* K$_{3}$Ce$_{2}$ErS$_{6}$ (C2/m, #12): r²SCAN+rVV10 μ_Ce (excl. Er 4f moments) 0.99 μB